Boltzmann equation in PET-MAD, on a structure that the potential relaxed and DFT didn't gives YSi8O (R-3m) (temperature: 300) a directionally averaged lattice contribution to the thermal conductivity at room temperature (MLFF + BTE) of 29.47 W m-1 K-1, a phonon thermal conductivity in the direction of highest conductivity at room temperature from Boltzmann transport calculations with an ML potential of 37.79 W m-1 K-1, a κ_L along the lowest-κ direction at room temperature (MLIP, BTE) of 12.82 W m-1 K-1, a ratio of maximum to minimum directional lattice thermal conductivity at room temperature from the Boltzmann transport equation with a machine learning interatomic potential of 2.95, a mean phonon thermal conductivity κ_ph at room temperature for isotopically pure material (Boltzmann transport, machine-learned force field) of 31.24 W m-1 K-1 and an average phonon broadening relative to mode frequency at room temperature from the BTE with a machine-learning force field of 0.56 %.